DFT results

| crystal | space group | method | result |
|---|---|---|---|
| RbCdInBr6 | P312 | PET-OMAD-S (machine-learned potential) | E_f -1.2 eV per atom |
| PuTe3 | Cmcm | r2SCAN+rVV10 | Pu-site μ_spin magnitude (incl. SOC) 4.73 Bohr magnetons; net spin moment μ_S from a spin-orbit calculation 4.79 μB per formula unit |